amorphous SiO$_{2}$/largely crystalline HfO$_{2}$ with a layer of Rb-Ta oxide containing 75% Rb and 25% Ta; r²SCAN with HSE06's opening (remark: a learned potential made the glass); calculated band gap of the slab 4.171 eV
amorphous SiO$_{2}$/largely crystalline HfO$_{2}$ with a layer of Gd-Ho oxide containing 50% Gd and 50% Ho; r²SCAN with HSE06's opening (remark: a learned potential made the glass; 4f levels left out); calculated band gap of the slab 5.050 eV
TlO_x-layered amorphous SiO$_{2}$/largely crystalline HfO$_{2}$ stack; r²SCAN with HSE06's opening (remark: a learned potential made the glass); calculated band gap of the slab 3.563 eV
amorphous SiO$_{2}$/largely crystalline HfO$_{2}$ with a layer of Eu-La oxide containing 50% Eu and 50% La; r²SCAN with HSE06's opening (remark: a learned potential made the glass; 4f levels left out); calculated band gap of the slab 5.059 eV
amorphous SiO$_{2}$/largely crystalline HfO$_{2}$ with a layer of Sm-Ga oxide containing 75% Sm and 25% Ga; r²SCAN with HSE06's opening (remark: a learned potential made the glass; 4f levels left out); calculated band gap of the slab 4.967 eV